Simulation summary

r²SCAN predicts that Mg4LaGa3 [P4/mmm] has a cell volume (8 atoms) of 180.3 Å³ and a volume per atom of 22.54 Å³.
r²SCAN gives Fe6Ge2B [P-62m] a cell volume (Z = 1) of 102.4 Å³.